With r2SCAN, we obtain for In3Al2P2As3 (R3m) a unit cell volume (hexagonal axes) of 752.2 Å³ and a number of formula units Z of 3. With r2SCAN, we obtain for CsOs(PO₄)₂ (P3̄, no. 147) a unit cell volume of 188.4 Å³ and a number of formula units Z of 1. With PBE+U, we obtain for Mg2Cr3CoO8 (C2/m) a unit cell volume (Z = 2) of 295.7 Å³. Calculations on CaAu₂GaGe (I4mm, no. 107) with HSE06 yield a unit cell volume of 205.9 Å³ and a number of atoms in the cell of 10. With r2SCAN, we obtain for MoTi5N6 (P4/mmm) a unit cell volume of 115.0 Å³ and a number of formula units Z of 1. With mBEEF, we obtain for CsInBr₂ (R3̄m, no. 166) a unit cell volume (hexagonal axes) of 531.1 Å³ and a number of formula units Z of 3. Calculations on In₂AlP₂As (I4̄m2, no. 119) with PBEsol yield a unit cell volume of 293.2 Å³ and a number of formula units Z of 2. Calculations on Ni₄N (Pm3̄m, no. 221) with PET-OMat-S (machine-learned potential) yield a unit cell volume of 51.54 Å³ and a number of formula units Z of 1.